Simulation summary

We ran DFT (r2SCAN) on NiSnP in P2₁/c, no. 14 and found that its energy above hull (E_hull) is 33 meV atom⁻¹, its cohesive energy of the solid is 4.06 eV per atom, its DOS at EF is 0.15 per eV per atom, its Sommerfeld parameter γ from the bare DOS at EF is 1.02 mJ/(mol K²), its crystal density is 6.88 g cm⁻³ and its formation energy with SOC is -0.289 eV per atom.

We ran DFT (r2SCAN) on non-crystalline Zr₄B (remark: a learned potential made the glass) and found that its vibrational entropy at 300 K is 3.98 k_B per atom and its ZPE is 37.3 meV atom⁻¹.

We ran DFT (r2SCAN) on Rh₂PdIn₃ in P3̄m1, no. 164 and found that its energy above hull (E_hull) is 24 meV atom⁻¹, its cohesive energy of the solid is 4.21 eV per atom, its DOS at EF is 0.46 per eV per atom, its Sommerfeld parameter γ from the bare DOS at EF is 6.42 mJ/(mol K²) and its crystal density is 10.83 g cm⁻³.

We ran DFT (r2SCAN) on Rh₃PdSn₄ in Pm, no. 6 and found that its energy above hull (E_hull) is 0.0 meV atom⁻¹, its cohesive energy of the solid is 4.68 eV per atom, its DOS at EF is 0.41 per eV per atom, its Sommerfeld parameter γ from the bare DOS at EF is 7.76 mJ/(mol K²), its crystal density is 9.79 g cm⁻³ and its formation energy with SOC is -0.496 eV per atom.

We ran r²SCAN, harmonic, at constant volume on Ti₂ZnN MAX phase and found that its harmonic heat capacity CV at 298 K (r2SCAN) is 81.2 J/(mol K).

When Zr₃Si in I4/mmm, no. 139 is calculated with DFT (r2SCAN), the energy above hull (E_hull) is 296 meV atom⁻¹, the cohesive energy of the solid is 5.76 eV per atom, the DOS at EF is 0.83 per eV per atom, the Sommerfeld parameter γ from the bare DOS at EF is 7.84 mJ/(mol K²) and the crystal density is 6.18 g cm⁻³.

When CrPd₁₅Sb₄ in P4/mmm, no. 123 is calculated with DFT (r2SCAN), the energy above hull (E_hull) is 45 meV atom⁻¹, the cohesive energy of the solid is 4.09 eV per atom, the DOS at EF is 0.41 per eV per atom, the Sommerfeld parameter γ from the bare DOS at EF is 19.6 mJ/(mol K²), the crystal density is 11.09 g cm⁻³ and the formation energy with SOC is -0.322 eV per atom.

When Zr₃Pt₂CuAl₃ in P6̄2m, no. 189 is calculated with DFT (r2SCAN), the energy above hull (E_hull) is 38 meV atom⁻¹, the cohesive energy of the solid is 5.68 eV per atom, the DOS at EF is 0.50 per eV per atom, the Sommerfeld parameter γ from the bare DOS at EF is 10.62 mJ/(mol K²), the crystal density is 8.58 g cm⁻³ and the formation energy with SOC is -0.891 eV per atom.

We ran DFT (r2SCAN) on SnRuSbO₆ in P4₂nm, no. 102 and found that its molar heat capacity at constant volume at 50 K is 16.2 J/(mol K), its molar heat capacity at constant volume at 100 K is 59.4 J/(mol K), its molar heat capacity at constant volume at 200 K is 126.0 J/(mol K), its molar heat capacity at constant volume at 298 K is 164.7 J/(mol K), its molar heat capacity at constant volume at 600 K is 205.2 J/(mol K) and its molar heat capacity at constant volume at 1000 K is 216.9 J/(mol K).

We ran DFT (r2SCAN) on YAg₂SnSe₄ in P2/m, no. 10 and found that its energy above hull (E_hull) is 34 meV atom⁻¹, its cohesive energy of the solid is 3.76 eV per atom, its DOS at EF is 0.16 per eV per atom, its Sommerfeld parameter γ from the bare DOS at EF is 3.04 mJ/(mol K²), its crystal density is 6.48 g cm⁻³ and its formation energy with SOC is -0.847 eV per atom.

When PdAu₂Zn in I4/mmm, no. 139 is calculated with DFT (r2SCAN), the energy above hull (E_hull) is 52 meV atom⁻¹, the cohesive energy of the solid is 3.36 eV per atom, the DOS at EF is 0.26 per eV per atom, the Sommerfeld parameter γ from the bare DOS at EF is 2.40 mJ/(mol K²), the crystal density is 14.73 g cm⁻³ and the formation energy with SOC is -0.266 eV per atom.

We ran PBEsol+DMFT on LaFeIrSi₂ in F222, no. 22 (F222-ordered) and found that its Sommerfeld constant is 5.870 mJ/(mol K²).

When Ti4Pt4SnSi3 in P-43m is calculated with PET-OMAD-S (machine-learned potential), the αV/3 (300 K) is 6.834 ppm/K, the Grüneisen parameter at 300 K is 1.550, the Cp(300 K) is 273.4 J/(mol K) and the entropy at 298.15 K is 339.8 J/(mol K).

When Mg₅Zn₂Ga₅ in C2/m, no. 12 is calculated with DFT (r2SCAN), the energy above hull (E_hull) is 67 meV atom⁻¹, the cohesive energy of the solid is 2.24 eV per atom, the DOS at EF is 0.34 per eV per atom, the Sommerfeld parameter γ from the bare DOS at EF is 9.6 mJ/(mol K²) and the crystal density is 4.52 g cm⁻³.

We ran DFT (r2SCAN) on Ag₂ZnGa in Fm3̄m, no. 225 and found that its energy above hull (E_hull) is 76 meV atom⁻¹, its cohesive energy of the solid is 2.47 eV per atom, its DOS at EF is 0.19 per eV per atom, its Sommerfeld parameter γ from the bare DOS at EF is 1.80 mJ/(mol K²) and its crystal density is 9.04 g cm⁻³.

When GaAlAsN in P3m1, no. 156 is calculated with PET-OMAD-S (machine-learned potential), the entropy at 298.15 K is 99.84 J/(mol K).

We ran r²SCAN+rVV10, harmonic on AgSbTeS in Pnma, no. 62 and found that its edge wavenumber ratio ν_high/ν_low for the first gap in the r2SCAN lattice vibration spectrum (1 in the absence of a gap) is 1.06, its r2SCAN ZPE is 23.0 meV atom⁻¹ and its S_vib(298 K, r2SCAN) is 179.6 J/(mol K).

We ran DFT (r2SCAN) on Sr₄Al₅Si₆ in Cmc2₁, no. 36 and found that its energy above hull (E_hull) is 87 meV atom⁻¹, its cohesive energy of the solid is 3.86 eV per atom, its DOS at EF is 0.28 per eV per atom, its Sommerfeld parameter γ from the bare DOS at EF is 9.9 mJ/(mol K²) and its crystal density is 3.14 g cm⁻³.

When YNbB₄ in P6/mmm, no. 191 is calculated with DFT (r2SCAN), the energy above hull (E_hull) is 0.0 meV atom⁻¹, the cohesive energy of the solid is 6.68 eV per atom, the DOS at EF is 0.16 per eV per atom, the Sommerfeld parameter γ from the bare DOS at EF is 2.28 mJ/(mol K²) and the crystal density is 5.98 g cm⁻³.

When TiAs₂O₇ in C2/c, no. 15 is calculated with DFT (r2SCAN), the lattice vibrational entropy at 50 K is 11 J/(mol K), the lattice vibrational entropy at 100 K is 43 J/(mol K), the lattice vibrational entropy at 200 K is 114 J/(mol K), the lattice vibrational entropy at 298 K is 177 J/(mol K), the lattice vibrational entropy at 600 K is 318 J/(mol K) and the lattice vibrational entropy at 1000 K is 437 J/(mol K).

When ScZrTi2Sb2 in I4mm is calculated with DFT (r2SCAN), the energy above hull (E_hull) is 0.0 meV atom⁻¹, the cohesive energy of the solid is 4.80 eV per atom, the DOS at EF is 0.45 per eV per atom, the Sommerfeld parameter γ from the bare DOS at EF is 6.42 mJ/(mol K²), the crystal density is 6.31 g cm⁻³ and the formation energy with SOC is -0.771 eV per atom.

When FeIn₂AlO₆ in R3, no. 146 is calculated with r²SCAN+U, the molar heat capacity at constant volume at 50 K is 21 J/(mol K), the molar heat capacity at constant volume at 100 K is 65 J/(mol K), the molar heat capacity at constant volume at 200 K is 145 J/(mol K), the molar heat capacity at constant volume at 298 K is 188 J/(mol K), the molar heat capacity at constant volume at 600 K is 231 J/(mol K) and the molar heat capacity at constant volume at 1000 K is 242 J/(mol K).

When CaPtBi₂ in P4/nmm, no. 129 is calculated with r²SCAN+rVV10, the energy above hull (E_hull) is 64 meV atom⁻¹, the cohesive energy of the solid is 3.95 eV per atom, the DOS at EF is 0.41 per eV per atom, the Sommerfeld parameter γ from the bare DOS at EF is 3.84 mJ/(mol K²), the crystal density is 10.56 g cm⁻³ and the formation energy with SOC is -0.541 eV per atom.

When CaLa3Au2 in Pmc21 is calculated with DFT (r2SCAN), the energy above hull (E_hull) is 12 meV atom⁻¹, the cohesive energy of the solid is 4.08 eV per atom, the DOS at EF is 1.07 per eV per atom, the Sommerfeld parameter γ from the bare DOS at EF is 15.18 mJ/(mol K²), the crystal density is 7.77 g cm⁻³ and the formation energy with SOC is -0.651 eV per atom.

We ran DFT (r2SCAN) on BaCaSi in P6̄2m, no. 189 and found that its energy above hull (E_hull) is 58 meV atom⁻¹, its cohesive energy of the solid is 3.41 eV per atom, its DOS at EF is 0.014 per eV per atom, its Sommerfeld parameter γ from the bare DOS at EF is 0.09 mJ/(mol K²) and its crystal density is 3.43 g cm⁻³.

When InRhF6 in C2/m is calculated with r²SCAN+rVV10, the lattice vibrational entropy at 50 K is 20.0 J/(mol K), the lattice vibrational entropy at 100 K is 58.4 J/(mol K), the lattice vibrational entropy at 200 K is 132.8 J/(mol K), the lattice vibrational entropy at 298 K is 192.8 J/(mol K), the lattice vibrational entropy at 600 K is 317.6 J/(mol K) and the lattice vibrational entropy at 1000 K is 416.0 J/(mol K).

We ran DFT (r2SCAN) on Ba₂Ag₂Sn in C2/c, no. 15 and found that its energy above hull (E_hull) is 25 meV atom⁻¹, its cohesive energy of the solid is 3.10 eV per atom, its DOS at EF is 0.10 per eV per atom, its Sommerfeld parameter γ from the bare DOS at EF is 1.20 mJ/(mol K²), its crystal density is 6.54 g cm⁻³ and its formation energy with SOC is -0.488 eV per atom.

When Zr₂Rh₅InB₂ in P4/mbm, no. 127 is calculated with DFT (r2SCAN), the energy above hull (E_hull) is 30 meV atom⁻¹, the cohesive energy of the solid is 6.15 eV per atom, the DOS at EF is 0.41 per eV per atom, the Sommerfeld parameter γ from the bare DOS at EF is 9.6 mJ/(mol K²) and the crystal density is 9.84 g cm⁻³.

When ScPd₅In₄ in P4/mmm, no. 123 is calculated with DFT (r2SCAN), the energy above hull (E_hull) is 42 meV atom⁻¹, the cohesive energy of the solid is 4.07 eV per atom, the DOS at EF is 0.37 per eV per atom, the Sommerfeld parameter γ from the bare DOS at EF is 8.7 mJ/(mol K²) and the crystal density is 9.82 g cm⁻³.

When Ti₂CuAl₃ in R3̄m, no. 166 is calculated with DFT (r2SCAN), the energy above hull (E_hull) is 0.0 meV atom⁻¹, the cohesive energy of the solid is 4.45 eV per atom, the DOS at EF is 0.40 per eV per atom, the Sommerfeld parameter γ from the bare DOS at EF is 5.70 mJ/(mol K²) and the crystal density is 4.40 g cm⁻³.

We ran DFT (r2SCAN) on Hf3FeRu4 in P4/mmm and found that its energy above hull (E_hull) is 36 meV atom⁻¹, its cohesive energy of the solid is 6.73 eV per atom, its DOS at EF is 0.25 per eV per atom, its Sommerfeld parameter γ from the bare DOS at EF is 4.72 mJ/(mol K²), its crystal density is 12.93 g cm⁻³ and its formation energy with SOC is -0.620 eV per atom.

We ran DFT (r2SCAN) on pyrochlore KOs₂O₆ and found that its energy above hull (E_hull) is 20 meV atom⁻¹, its cohesive energy of the solid is 5.11 eV per atom, its DOS at EF is 0.25 per eV per atom, its Sommerfeld parameter γ from the bare DOS at EF is 5.31 mJ/(mol K²), its crystal density is 6.67 g cm⁻³ and its formation energy with SOC is -1.324 eV per atom. As measured, it has a Sommerfeld coefficient of 71.01 mJ/(mol K²) (β-pyrochlore, approximate).